Computed values

formula  space group  case  functional  Os IS (vs. 189Ir source) [mm/s]
orthorhombic (NO2)OsF6  #65  189Os Mössbauer spectrum  r2SCAN+rVV10  0.20
monoclinic TlOsH2Br8  #12  189Os Mössbauer spectrum  r2SCAN+rVV10  0.44
cubic NaOsF6  #225  189Os Mössbauer spectrum  r²SCAN  0.24
cubic Ba2AmOsO6  #225  189Os Mössbauer spectrum  r²SCAN  0.12
monoclinic Yb2ZnOsO6  #12  189Os Mössbauer spectrum  r²SCAN  0.07